* Cu2InSi [P21/m]: r²SCAN absolute value of eQV_zz/h at the indium nucleus 78.0 MHz, highest NQR transition frequency for In 13.0 MHz, main component V_zz of the EFG tensor at Si -4.27 ×10²¹ V/m², η of the EFG at Si 0.43
* TlAgO2 [R-3m]: r²SCAN absolute value of eQV_zz/h at the oxygen nucleus 1.07 MHz, highest NQR transition frequency for O 0.320 MHz
* Hf2TaZn [P4/mmm]: r²SCAN absolute value of eQV_zz/h at the tantalum nucleus 1513 MHz, highest NQR transition frequency for Ta 324 MHz, main component V_zz of the EFG tensor at Zn -0.07 ×10²¹ V/m², η of the EFG at Zn 0.00, absolute value of eQV_zz/h at the zinc nucleus 0.195 MHz, highest NQR transition frequency for Zn 0.058 MHz
* CaZrPt2Ga2 [P-3m1]: r²SCAN absolute value of eQV_zz/h at the zirconium nucleus 10.1 MHz, highest NQR transition frequency for Zr 3.02 MHz, main component V_zz of the EFG tensor at Ga 15.1 ×10²¹ V/m², η of the EFG at Ga 0.00, absolute value of eQV_zz/h at the gallium nucleus 62.4 MHz, highest NQR transition frequency for Ga 31.2 MHz
* BaRhIrSb2 [I-4m2]: r²SCAN+rVV10 absolute value of eQV_zz/h at the antimony nucleus 72.6 MHz, highest NQR transition frequency for Sb 21.8 MHz
* CsBr2Cl6 [C2/c]: r²SCAN+rVV10 absolute value of eQV_zz/h at the bromine nucleus 857 MHz, highest NQR transition frequency for Br 429 MHz
* Sr2MgPd4Sn3 [P-4m2]: r²SCAN absolute value of eQV_zz/h at the magnesium nucleus 4.97 MHz, highest NQR transition frequency for Mg 1.49 MHz
* Mg2ScO2(PO4) [C2/c]: r²SCAN absolute value of eQV_zz/h at the scandium nucleus 52.0 MHz, highest NQR transition frequency for Sc 10.8 MHz, main component V_zz of the EFG tensor at P 0.59 ×10²¹ V/m², η of the EFG at P 0.42
* GdCrBr6 [C2]: r²SCAN+U+rVV10 absolute value of eQV_zz/h at the chromium nucleus 2.23 MHz, highest NQR transition frequency for Cr 1.15 MHz
* LaTc2C2 [Fddd]: r²SCAN absolute value of eQV_zz/h at the technetium nucleus 32.4 MHz, highest NQR transition frequency for Tc 5.33 MHz, main component V_zz of the EFG tensor at C -1.73 ×10²¹ V/m², η of the EFG at C 0.66
* Ca2Rh5B2Bi [P4/mbm]: r²SCAN absolute value of eQV_zz/h at the boron nucleus 0.574 MHz, highest NQR transition frequency for B 0.325 MHz, main component V_zz of the EFG tensor at Bi 43.2 ×10²¹ V/m², η of the EFG at Bi 0.00, absolute value of eQV_zz/h at the bismuth nucleus 441 MHz, highest NQR transition frequency for Bi 73.5 MHz
* La8PdCu2 [C2/m]: r²SCAN absolute value of eQV_zz/h at the copper nucleus 16.2 MHz, highest NQR transition frequency for Cu 9.33 MHz
* LiBaNb2O6F [I-4m2]: r²SCAN absolute value of eQV_zz/h at the barium nucleus 26.3 MHz, highest NQR transition frequency for Ba 13.1 MHz, main component V_zz of the EFG tensor at Nb 9.13 ×10²¹ V/m², η of the EFG at Nb 0.04, absolute value of eQV_zz/h at the niobium nucleus 70.6 MHz, highest NQR transition frequency for Nb 11.8 MHz
* La2Sc4Si3O2 [I4/mmm]: r²SCAN absolute value of eQV_zz/h at the scandium nucleus 14.5 MHz, highest NQR transition frequency for Sc 3.09 MHz, main component V_zz of the EFG tensor at O -0.63 ×10²¹ V/m², η of the EFG at O 0.00, absolute value of eQV_zz/h at the oxygen nucleus 0.390 MHz, highest NQR transition frequency for O 0.117 MHz
* C15H13ClN2O2S [P-1]: r²SCAN+rVV10 absolute value of eQV_zz/h at the chlorine nucleus 71.6 MHz, highest NQR transition frequency for Cl 36.0 MHz
* TmMn6Ga2Sn4 [P6/mmm]: r²SCAN absolute value of eQV_zz/h at the gallium nucleus 35.3 MHz, highest NQR transition frequency for Ga 18.1 MHz
* SrCaTi2O6 [Pmc21]: r²SCAN absolute value of eQV_zz/h at the calcium nucleus 1.28 MHz, highest NQR transition frequency for Ca 0.273 MHz, main component V_zz of the EFG tensor at Ti 0.54 ×10²¹ V/m², η of the EFG at Ti 0.15, absolute value of eQV_zz/h at the titanium nucleus 3.24 MHz, highest NQR transition frequency for Ti 0.694 MHz
* Ti2Ni2PdPtAl2 [P-4m2]: r²SCAN absolute value of eQV_zz/h at the palladium nucleus 5.74 MHz, highest NQR transition frequency for Pd 1.72 MHz, main component V_zz of the EFG tensor at Al -0.06 ×10²¹ V/m², absolute value of eQV_zz/h at the aluminum nucleus 0.221 MHz, highest NQR transition frequency for Al 0.059 MHz
* NiZn2In [Cmcm]: r²SCAN absolute value of eQV_zz/h at the zinc nucleus 14.4 MHz, highest NQR transition frequency for Zn 4.11 MHz, main component V_zz of the EFG tensor at In 19.1 ×10²¹ V/m², η of the EFG at In 0.84, absolute value of eQV_zz/h at the indium nucleus 356 MHz, highest NQR transition frequency for In 55.7 MHz
* Mo3Ru2N [P4132]: r²SCAN absolute value of eQV_zz/h at the ruthenium nucleus 10.2 MHz, highest NQR transition frequency for Ru 3.06 MHz, main component V_zz of the EFG tensor at N 0.17 ×10²¹ V/m², η of the EFG at N 0.00, absolute value of eQV_zz/h at the nitrogen nucleus 0.083 MHz, highest NQR transition frequency for N 0.062 MHz
* Ti3V2Si3 [P63/mcm]: r²SCAN absolute value of eQV_zz/h at the vanadium nucleus 3.97 MHz, highest NQR transition frequency for V 0.851 MHz, main component V_zz of the EFG tensor at Si 3.13 ×10²¹ V/m², η of the EFG at Si 0.48
* Sr2NiIr3Sb4 [P-4m2]: r²SCAN absolute value of eQV_zz/h at the nickel nucleus 1.55 MHz, highest NQR transition frequency for Ni 0.777 MHz
* CmPdCuSi2 [I-4m2]: r²SCAN absolute value of eQV_zz/h at the copper nucleus 0.797 MHz, highest NQR transition frequency for Cu 0.403 MHz, main component V_zz of the EFG tensor at Si 0.99 ×10²¹ V/m², η of the EFG at Si 0.41
* MgNi2Zn [P4/mmm]: r²SCAN absolute value of eQV_zz/h at the nickel nucleus 7.62 MHz, highest NQR transition frequency for Ni 4.08 MHz, main component V_zz of the EFG tensor at Zn -0.54 ×10²¹ V/m², η of the EFG at Zn 0.00, absolute value of eQV_zz/h at the zinc nucleus 1.59 MHz, highest NQR transition frequency for Zn 0.476 MHz
* CsNiUS3 [Cmcm]: r²SCAN+rVV10 absolute value of eQV_zz/h at the nickel nucleus 19.2 MHz, highest NQR transition frequency for Ni 10.0 MHz
* LiNiAsO4 [Pnma]: r²SCAN+U absolute value of eQV_zz/h at the nickel nucleus 5.74 MHz, highest NQR transition frequency for Ni 2.91 MHz, main component V_zz of the EFG tensor at As -3.29 ×10²¹ V/m², η of the EFG at As 0.68, absolute value of eQV_zz/h at the arsenic nucleus 24.8 MHz, highest NQR transition frequency for As 13.3 MHz
* Ag3TcI2Cl6 [C2/m]: r²SCAN+rVV10 absolute value of eQV_zz/h at the iodine nucleus 628 MHz, highest NQR transition frequency for I 178 MHz
* Cr2NiRh2 [C2/m]: r²SCAN absolute value of eQV_zz/h at the nickel nucleus 7.01 MHz, highest NQR transition frequency for Ni 3.60 MHz, main component V_zz of the EFG tensor at Rh 0.72 ×10²¹ V/m², η of the EFG at Rh 0.42
* MgCr2HfS6 [R3]: r²SCAN absolute value of eQV_zz/h at the hafnium nucleus 229 MHz, highest NQR transition frequency for Hf 49.0 MHz
* Cs2KFe(CN)6 [P21/c]: r²SCAN absolute value of eQV_zz/h at the potassium nucleus 0.648 MHz, highest NQR transition frequency for K 0.329 MHz, main component V_zz of the EFG tensor at Fe 12.2 ×10²¹ V/m², η of the EFG at Fe 0.12
* HfTiInC [P-3m1]: r²SCAN absolute value of eQV_zz/h at the titanium nucleus 13.3 MHz, highest NQR transition frequency for Ti 2.86 MHz, main component V_zz of the EFG tensor at In -24.9 ×10²¹ V/m², η of the EFG at In 0.00, absolute value of eQV_zz/h at the indium nucleus 465 MHz, highest NQR transition frequency for In 77.5 MHz
* V2CrCoIr2Al2 [P-4m2]: r²SCAN absolute value of eQV_zz/h at the chromium nucleus 2.03 MHz, highest NQR transition frequency for Cr 1.01 MHz, main component V_zz of the EFG tensor at Co 0.19 ×10²¹ V/m², η of the EFG at Co 0.00, absolute value of eQV_zz/h at the cobalt nucleus 1.91 MHz, highest NQR transition frequency for Co 0.409 MHz